Calculated properties

At the r2SCAN+rVV10 level, amorphous Si95Zr5 oxynitride with 23% N (remark: a learned potential made the glass) shows a ⟨Z*⟩ of N of -2.07 e, a ⟨Z*⟩ of O of -1.76 e, a ⟨Z*⟩ of Si of 3.25 e and a ⟨Z*⟩ of Zr of 4.10 e.
At the DFT-r2SCAN level, Lu2CoGa3 (P-3m1) shows a 5d-projected electron count per Lu site in the occupied bands of 2.2, a DOS-weighted average of E − E_F over occupied Lu 5d states of -2.75 eV, a 4f-projected electron count per Lu site in the occupied bands of 14, a DOS-weighted average of E − E_F over occupied Lu 4f states of -4.99 eV, a 3d-projected electron count per Co site in the occupied bands of 7.8 and a DOS-weighted average of E − E_F over occupied Co 3d states of -2.05 eV.
At the DFT-r2SCAN level, Mn1 Ta2 W1 (Fm-3m, #225) shows a DOS(E_F) of 0.49 per eV per atom.
According to phonons alone in r2SCAN, at 300 K, Al1 Si3 Ti2 (Amm2, #38) has an electron mean free path at 300 K of 11.7 nm and an intrinsic (phonon-limited) resistivity ρ at 300 K of 20.82 μΩ-cm.
According to r2SCAN+rVV10 with HSE06 band edges, the BaO2(110)/CuGaS2(101) heterojunction has a valence-band edge of BaO2 above that of CuGaS2 of -0.0150 eV and a conduction-band edge of BaO2 above that of CuGaS2 of 1.66 eV.
According to DFT-r2SCAN, the (10-11) surface of ScFe6Ge6 (P6/mmm) (ending in half a plane of Sc over Ge) has an electron work function of 4.0 eV.
According to DFT-r2SCAN, F6 Ga1 Li1 Rb2 (R-3m, #166) has a maximum polar-mode LO frequency ω_LO of 554 cm^-1.
According to GW (G₀W₀@HSE06), Al1 La1 O6 P2 (R-3m, #166) has a theoretical smallest valence-to-conduction band gap at the same k-point of 5.227 eV.
At the DFT-r2SCAN level, Au2 Ga4 Zr3 (C2/m, #12) shows a theoretical band gap of 0.0 eV.
According to r2SCAN+rVV10 shifted to the HSE06 gap, As2 Ba3 P4 Sr3 (P-62m, #189) has a theoretical absorption onset energy minus bandgap of 0.70 eV, an optical absorption edge at 10 μm⁻¹ (direct transitions only) of 2.04 eV and an ideal solar cell efficiency η (thickness L = 0.5 μm, direct absorption) of 14.5 %.
At the DFT-r2SCAN level, ordered Zr0.5Ti2.5Co2 (P4/mmm, #123) shows a 4d-projected electron count per Zr site in the occupied bands of 3.4, a DOS-weighted average of E − E_F over occupied Zr 4d states of -1.37 eV, a 3d-projected electron count per Ti site in the occupied bands of 2.9, a DOS-weighted average of E − E_F over occupied Ti 3d states of -2.05 eV, a 3d-projected electron count per Co site in the occupied bands of 7.8 and a DOS-weighted average of E − E_F over occupied Co 3d states of -2.62 eV.
At the DFT-r2SCAN level, Cl1 O2 Pb1 Pr1 (P21/m, #11) shows an average partial charge on lead by Bader partitioning of 1.31 e, an average partial charge on praseodymium by Bader partitioning of 2.17 e, an average partial charge on oxygen by Bader partitioning of -1.33 e and an average partial charge on chlorine by Bader partitioning of -0.82 e.
At the DFT-r2SCAN level, the (1 0 0) face of Ir2 Ti1 (C2/m, #12) shows an electron work function of 4.2 eV.
At the r2SCAN+U level, Ba3Fe2GaO9 (P-3m1) shows a ρ × λ (worst axis) of 52.8 ×10⁻¹⁶ Ω m² and a spin polarization of the current of 88 %.
According to DFT-r2SCAN, Li3 S8 Tm3 Zr1 (R-3m, #166) has a modulus of the zirconium nuclear quadrupole coupling e²Qq/h of 1.61 MHz and a Zr NQR frequency ν_NQR (highest line) of 0.484 MHz.
According to r2SCAN+rVV10, the (1 0 0) face of La6 P4 Si1 (Cmcm, #63) (La6 P4 Si1-terminated, with La6 P4 Si1 beneath) has an electron work function of 3.0 eV.
At the OFR2 level, Br2 Zn1 (I41/acd, #142) shows a theoretical band gap of 3.4 eV.
According to DFT-r2SCAN, Au1 In2 Sc1 (P4/mmm, #123) has a volume of 21 A^3/atom.
At the DFT-r2SCAN level, Ag4 Sr5 Zn1 (P4/mmm, #123) shows a hyperbolic window width of 0.00 eV and an absorptive part ε_2 of the interband dielectric function averaged from 800 to 2500 nm of 9.0.
At the DFT-HSE06 level, I1 La1 Pd1 (P-3m1, #164) shows a total magnetic moment per atom of 0.0 μ_B/atom.
According to DFT-r2SCAN, the La-F pair (La_Ca–F_i) in fluorite CaF2 (remark: the host may rearrange around La_Ca–F_i(-1)) has an acceptor ionization energy (0/−1) of 7.85 eV.
At the r2SCAN+rVV10 level, C20H24BrNO3 (P1) shows an energy separation between the two highest valence bands of 0.20 eV.
According to DFT-r2SCAN, ScRuPdZn (Pmmm) has an optical dielectric constant (real part, 633 nm) of 4.0 and an imaginary relative permittivity (2nk) at 633 nm of 24.
At the r2SCAN with HSE06 band edges level, a substitutional vanadium impurity at the Sn site in tetragonal perovskite SrSnO3 shows a (+1/0) defect level above the top of the valence band of 2.54 eV, a donor ionization energy (+1/0) of 0.94 eV, an acceptor ionization energy (0/−1) of 3.38 eV and a (0/−1) defect level below the bottom of the conduction band of 0.09 eV.